At the DFT-HSE06 level, Mg6 O7 Zn1 (space group #139) shows a theoretical band gap of 4.7 eV.
According to G0W0 from PBE, B11 Ba4 F1 O20 (space group #36) (geometry: r2SCAN) has a theoretical band gap of 7.8 eV.
According to r2SCAN+D3(BJ)-ATM, strontium thioaluminate (SrAl2S4) (space group #97) has a theoretical band gap of 4.3 eV.
According to GW (G0W0 from r2SCAN), cubic perovskite potassium zinc trifluoride has a theoretical band gap of 8.4 eV.
According to DFT-HSE06, Bi1 Rb3 Se4 (space group #217) has a theoretical band gap of 1.8 eV.
At the DFT-HSE06 level, β-silver vanadium trioxide (space group #12) shows a theoretical band gap of 3.3 eV.
At the DFT-HSE06 level, Ga1 N2 O1 P1 (space group #4) shows a theoretical band gap of 5.7 eV.
At the PBE0-1/3 level, S10 Sn4 Zr1 (space group #164) shows a theoretical band gap of 3.0 eV.